Simulation summary

| Crystal | Space group | System | Functional | Result | observed |
|---|---|---|---|---|---|
| ScPdZn | Cmcm | - | r2SCAN | G 46 GPa; E-modulus 122 GPa | - |
| D019 Fe3Ge | P63/mmc | - | r2SCAN | RMS Fermi velocity vF,rms 4.56 10⁵ m/s; majority-minus-minority spin difference in the squared Drude plasma frequency Δ(ω_p²) 15.9 eV² | - |
| LaSb | P4/mmm | - | PBE | calculated density 7.12 g cm⁻³; energy above the convex hull of competing phases 228 meV per atom; cohesive energy 4.51 eV atom⁻¹; Fermi-level density of states 0.43 per eV per atom | LaSb (Fm-3m): cohesive energy = 913 kJ/mol (heats of formation) |
| PbZrS2F2 | P4mm | atomically thin sheet, 1L | PBE+D3(BJ) | energy of cleavage 0.7 J/m^2 | - |
| C11b Ti2Pd | - | biaxially strained by -0.75% in the (001) plane | LDA (VWN) | near-Fermi-level density of states (DOS, window half-width ≈ 0.2 eV) 0.648 states/eV per atom; average vF 4.075 10⁵ m/s | - |
| TlHf2Te4 | R3m | - | r2SCAN+rVV10 | energy barrier for interlayer sliding 1.31 meV/Å^2; barrier height for layer gliding (at the higher-barrier gap where there are two) 1.31 meV/Å^2 | - |
| B2S2O9 | C2 | - | r2SCAN+rVV10 | static dielectric constant 5 | - |
| RbCl3 | Pnma | - | r2SCAN+rVV10 | calculated smallest direct gap 2.98 eV | - |
| AlPS4 | P222 | - | r2SCAN | DOS effective mass of electrons mde 4.20 m_0; r2SCAN electron effective mass mn* (minimum over directions) 1.30 m_0; largest principal value of the conduction-band effective mass tensor 4.58 m_0; interband spacing to the next-higher band at the electron band edge 0.22 eV; m*_DOS,h 1.87 m_0; hole effective mass in the lightest direction 1.17 m_0 | - |
| Zr(SeO3)2 | P21 | - | r2SCAN | E_form -1.8 eV atom⁻¹ | Zr(SeO3)2 (phase not stated): formation enthalpy = -1609.5 kJ/mol (298.15 K, HF solution calorimetry) |
| ScPdAu3 | Cm | - | r2SCAN | V/N 17 Å³ per atom | - |
| B2NP | P-6m2 | - | rev-vdW-DF2 | V/N 12 Å³ per atom | - |